Simulation summary

We ran BEEF-vdW on triclinic In$_2$AlGaTe$_4$ (P1, triclinic) and found that its unit cell volume is 277.7 Å³ and its number of formula units Z is 1.
We ran PBE+D3(BJ) on SbB5N6 (R32) and found that its unit-cell volume (hexagonal axes, Z = 3) is 375.6 Å³ and its volume per atom is 10.43 Å³.
We ran r2SCAN meta-GGA on Cr2Zr2TiO12 (P-1) and found that its conventional cell volume is 223.0 Å³ and its number of atoms in the cell is 17.
When magnesium manganese silicate (Pnma, orthorhombic) is calculated with r2SCAN+U+rVV10, the conventional cell volume (Z = 4) is 306.9 Å³ and the volume per atom is 10.96 Å³.
We ran r2SCAN meta-GGA on Au$_2$Gd$_5$Sb (I4/mcm, tetragonal) and found that its volume of the conventional unit cell (Z = 4) is 873.3 Å³.
We ran r2SCAN meta-GGA on AuCNaO$_3$ (P4/mcc, tetragonal) and found that its cell volume V is 970.6 Å³ and its number of formula units Z is 8.
We ran r2SCAN meta-GGA on Be$_3$N$_3$Y (Pm-3n, cubic) and found that its cell volume V (Z = 2) is 118.3 Å³.
We ran r2SCAN meta-GGA on HHoO (F-43m, cubic) and found that its cell volume is 145.1 Å³ and its number of atoms in the cell is 12.
When tetragonal CeIr$_2$Ge$_2$ (P4/nmm, tetragonal) is calculated with r2SCAN meta-GGA, the cell volume is 182.4 Å³ and the number of atoms in the cell is 10.
When Bi$_7$Sb (Cm, monoclinic) is calculated with r2SCAN+rVV10, the volume of the unit cell (16 atoms) is 560.8 Å³ and the volume per atom is 35.05 Å³.
When Ge$_4$Se$_4$SnTe (R3m, rhombohedral) is calculated with HSE06 hybrid DFT, the cell volume (hexagonal axes) is 752.2 Å³ and the number of formula units Z is 3.
When MgRuAs (P4/nmm) is calculated with r2SCAN meta-GGA, the volume of the unit cell is 101.8 Å³ and the number of formula units Z is 2.
We ran DFT (PBE) on indium suboxide (Pn-3m, cubic) and found that its unit cell volume is 134.2 Å³ and its number of formula units Z is 2.
When Al$_2$LuO$_6$Y (I-42m, tetragonal) is calculated with DFT-LDA, the volume of the unit cell is 192.9 Å³ and the number of formula units Z is 2.
When O$_9$Pb$_3$Ti$_2$Zr (Pmm2, orthorhombic) is calculated with DFT-LDA, the cell volume V (15 atoms) is 193.2 Å³.
We ran r2SCAN+rVV10 on Ba$_2$S$_4$Ti (Pnma, orthorhombic) and found that its unit-cell volume is 763.0 Å³, its number of atoms in the cell is 28 and its volume per atom is 27.25 Å³.
We ran r2SCAN+rVV10 on C$_4$H$_{14}$Cl$_2$N$_2$S$_2$Te (P-1, triclinic) and found that its volume of the conventional unit cell (Z = 2) is 596.0 Å³.
We ran r2SCAN meta-GGA on Bi$_3$O$_{12}$Sr$_5$ (P-1, triclinic) and found that its conventional cell volume (Z = 1) is 309.0 Å³.
We ran HSE06 hybrid DFT on Hf$_3$O$_8$Sn (P1, triclinic) and found that its volume of the conventional unit cell is 139.7 Å³ and its number of atoms in the cell is 12.
We ran r2SCAN meta-GGA on B2 ZnAu (Pm-3m) and found that its volume of the unit cell (2 atoms) is 31.26 Å³.
When FePtPdNi (Pmmm) is calculated with DFT (PBE), the unit cell volume (Z = 1) is 54.79 Å³.
We ran r2SCAN meta-GGA on Cu2(AsO4)Cl (P21/m) and found that its volume of the unit cell is 224.8 Å³ and its number of atoms in the cell is 16.
When F$_6$SrTh (Fm-3m, cubic) is calculated with r2SCAN meta-GGA, the cell volume V is 807.2 Å³ and the number of atoms in the cell is 32.
When Sr5CaSnGeO2 (Amm2) is calculated with DFT (PBEsol), the unit cell volume (20 atoms) is 501.5 Å³ and the volume per atom is 25.08 Å³.